Computed values

Q: What does DFT (r2SCAN) give for InZr₆Sb₂ [#189]?
A: The ΔE_hull is 30 meV atom⁻¹, the cohesion energy is 5.22 eV per atom, the DOS(EF) is 0.32 per eV per atom, the bare electronic specific heat coefficient γ is 6.75 mJ/(mol K²), the theoretical density is 7.28 g/cm3 and the formation enthalpy with spin-orbit coupling is -0.593 eV per atom.